Calculated properties

linear response in r²SCAN run on ordered Zr0.25Ti0.75N (#221) finished: EPC constant λ = 0.90
r²SCAN+rVV10 run on C10H8CdCl2N2 (#15) finished: stiffness coefficient c11 = 20.3 GPa, stiffness coefficient c12 = 8.6 GPa, stiffness coefficient c13 = 14.6 GPa, stiffness coefficient c22 = 45.0 GPa, stiffness coefficient c23 = 10.1 GPa, stiffness coefficient c33 = 24.4 GPa
r2SCAN run on AlLa2S6Sc (#14) finished: Pugh ratio (K/G) = 2.14, longitudinal sound velocity vL = 5.71 km s⁻¹, transverse elastic wave velocity vt = 3.07 km s⁻¹, vm = 3.42 km s⁻¹, T_Debye = 365 K, minimum lattice thermal conductivity = 0.85 W/(m K)
r2SCAN run on C12F18InK3O12 (#147) finished: C–O nearest-neighbor distance = 1.22 angstrom, C–F nearest-neighbor distance = 1.34 angstrom, In–O nearest-neighbor distance = 2.17 angstrom, K–O nearest-neighbor distance = 2.66 angstrom
HSE06 run on C13H15BrO3 (P21) finished: calculated band gap = 4.35 eV
r²SCAN+rVV10 run on CsCuSc2S4 (P2/m), (10-2) surface finished: surface energy γ = 0.51 J/m2
PBEsol run on Cu3Ni3Sb2 (#69) finished: ΔEf = -0.05 eV/atom
r2SCAN run on AgCu2PSe4 (#121) finished: average Bader volume of Ag = 22.4 Å³, average Bader volume of Cu = 15.0 Å³, average Bader volume of P = 16.1 Å³, average Bader volume of Se = 26.4 Å³
r2SCAN run on Au12Ba2Pt5 (#166) finished: Ba-site Vzz = 1.87 ×10²¹ V/m², (Vxx − Vyy)/Vzz at the Ba site = 0.00, absolute value of the nuclear quadrupole coupling constant of barium = 10.6 MHz, maximum barium nuclear quadrupole resonance (NQR) frequency = 5.32 MHz
r²SCAN+U run on Al2MnO6Ti (#146) finished: in-plane (ab) electron effective mass = 7.6 m0, me* along c = 23 m0
r²SCAN with HSE06 band edges run on BaLa2Sc2O7 (P42/mnm), La on Sc's site finished: no. of unpaired electrons for defect charge +2 = 0.00, no. of unpaired electrons for defect charge +1 = 1, no. of unpaired electrons for defect charge 0 = 0.00
r2SCAN run on InIr4Sc3 (#166) finished: real permittivity ε′ at 633 nm = -5.1, Im(ε) at 633 nm = 16
r2SCAN run on MgMoNaO6Y(0 1 0) surface (#7) finished: surface energy γ = 1.09 J/m2
HSE06 run on Cd2MnNpO6 (#148) finished: maximum absolute local magnetic moment on Mn (atomic-sphere integration) = 4.14 Bohr magnetons, maximum absolute local magnetic moment on Np (atomic-sphere integration) = 1.31 Bohr magnetons
HSE06+SOC run on Cu2GeSTe3Zn (#8) finished: Seebeck coefficient α without doping (third most conductive axis, T = 300 K) = -509 μV K⁻¹, Seebeck coefficient α without doping (third most conductive axis, T = 600 K) = -298 μV K⁻¹, Seebeck coefficient α without doping (third most conductive axis, T = 900 K) = -216 μV K⁻¹
HSE06+SOC run on tetradymite-type Bi2SeTe2 (#166) finished: electron effective mass along the lightest direction = 0.11 m0, conduction-band effective mass along the heaviest axis = 1.5 m0, density-of-states mass of conduction electrons = 0.28 m0, electron effective density of states (Nc) at 300 K = 3.8e+18 per cm³, mh* = 0.27 m0, smallest principal hole effective mass = 0.21 m0